First-principles data

Q: What does r2SCAN+rVV10+SOC give for SbS2 [C2/m]?
A: The cell volume V is 279.6 Å³ and the number of atoms in the cell is 12.

Q: What does PBEsol give for Hf2Ni2Au [P4/mbm, tetragonal]?
A: The volume of the conventional unit cell (10 atoms) is 154.8 Å³.

Q: What does r2SCAN give for Al4PSb2As [Pmm2, orthorhombic]?
A: The volume of the unit cell is 202.9 Å³ and the number of formula units Z is 1.

Q: What does r2SCAN give for BaSrMg2 [Cm, monoclinic]?
A: The unit cell volume is 312.2 Å³, the number of formula units Z is 2 and the volume per atom is 39.03 Å³.

Task: estimate the PBEsol result for La2PdPt [Amm2].
Answer: unit cell volume (Z = 2) 195.4 Å³

Q: What does r2SCAN give for B2 ZrCo?
A: The volume of the unit cell is 33.06 Å³ and the number of atoms in the cell is 2.

Q: What does r2SCAN give for NiAg4 [I4/m, tetragonal]?
A: The volume of the conventional unit cell (10 atoms) is 158.4 Å³.

Task: estimate the revPBE result for GaAlAsSb [P3m1].
Answer: cell volume (4 atoms) 110.3 Å³ and volume per atom 27.58 Å³

Task: estimate the r2SCAN+rVV10 result for ordered Sn0.8Ge0.2Te [R-3m, rhombohedral].
Answer: cell volume V (hexagonal axes) 916.8 Å³ and number of atoms in the cell 30

Task: estimate the PBE+D4 result for AgLiClBr [P3m1, trigonal].
Answer: unit cell volume 105.0 Å³, number of atoms in the cell 4 and volume per atom 26.24 Å³

Task: estimate the r2SCAN result for Fe3PdNi6 [P21/m, monoclinic].
Answer: cell volume V (Z = 2) 228.7 Å³

Task: estimate the HSE06 result for TaHf2W3 [P4/mmm, tetragonal].
Answer: cell volume V (Z = 1) 107.1 Å³

Q: What does r2SCAN give for CdHgZn2S4 [R3m, rhombohedral]?
A: The cell volume (hexagonal axes) is 540.2 Å³, the number of formula units Z is 3 and the volume per atom is 22.51 Å³.

Q: What does r2SCAN give for Sr3Al3N5 [P-1, triclinic]?
A: The volume of the unit cell (Z = 2) is 321.9 Å³.

Task: estimate the r2SCAN result for SrCu2Ge2 [I4/mmm, tetragonal].
Answer: unit cell volume (Z = 2) 184.3 Å³ and volume per atom 18.43 Å³

Task: estimate the r2SCAN+D3(BJ) result for C7H9N [Fdd2, orthorhombic].
Answer: volume of the conventional unit cell (Z = 8) 1222 Å³

Task: estimate the PBEsol result for Ni2SiO4 [Fd-3m].
Answer: volume of the conventional unit cell 516.8 Å³ and number of formula units Z 8

Task: estimate the r2SCAN result for SrRh4Sb12 [Im-3, cubic].
Answer: unit-cell volume 831.0 Å³, number of formula units Z 2 and volume per atom 24.44 Å³

Task: estimate the r2SCAN result for Rh4Pd [Immm, orthorhombic].
Answer: cell volume 139.4 Å³, number of atoms in the cell 10 and volume per atom 13.94 Å³

Q: What does PBE give for La11Co4In9 [Cmmm, orthorhombic]?
A: The conventional cell volume (Z = 2) is 1308 Å³.

Task: estimate the r2SCAN result for LiICl6 [R-3].
Answer: cell volume (hexagonal axes) 610.8 Å³ and number of atoms in the cell 24

Q: What does r2SCAN+D4 give for H2BPO5 [P1]?
A: The unit cell volume is 86.04 Å³ and the number of formula units Z is 1.

Task: estimate the r2SCAN result for CsRbLiInCl6 [R3m, rhombohedral].
Answer: conventional cell volume (hexagonal axes, 60 atoms) 1648 Å³

Task: estimate the SevenNet-l3i5 (machine-learned potential) result for SrMgF4 [I41/a, tetragonal].
Answer: unit cell volume (24 atoms) 354.2 Å³